Calculated properties

DFT-HSE06 gives VCr2 (Fd-3m, #227) a lowest zone-centre optic mode frequency (negative when imaginary) of 211.7 cm-1.
DFT (LDA) predicts that hcp Au (P63/mmc) has a lowest zone-centre optic mode frequency (negative when imaginary) of 61.41 cm-1.
DFT-HSE06 predicts that Y3AsTe2 (P-3m1, #164) ((0001) in-plane biaxial strain of -0.75%) has a lowest zone-centre optic mode frequency (negative when imaginary) of 83.70 cm-1.
MACE-MPA-0 (machine-learned potential) gives CdPb2S3 (Immm, #71) (constrained to the MgPb2S3 lattice) a lowest zone-centre optic mode frequency (negative when imaginary) of 23.16 cm-1.
PET-MAD-S 1.6+D3(BJ) (machine-learned potential) predicts that Po2Bi2S (R-3m, #166) has a lowest zone-centre optic mode frequency (negative when imaginary) of 32.00 cm-1.
DFT-PBEsol predicts that Ti2VW (Fm-3m, #225) has a lowest zone-centre optic mode frequency (negative when imaginary) of 109.4 cm-1.
MACE-MPA-0 (machine-learned potential) gives stannite Cu2HgGeS4 (under uniaxial strain of -2.25% in the [110] direction, other dimensions fixed) a lowest zone-centre optic mode frequency (negative when imaginary) of 38.15 cm-1.
PET-OMat-S (machine-learned potential) gives AgSc2AsSe2 (I-4m2) (on the lattice of AgGa2AsSe2) a lowest zone-centre optic mode frequency (negative when imaginary) of -39.75 cm-1.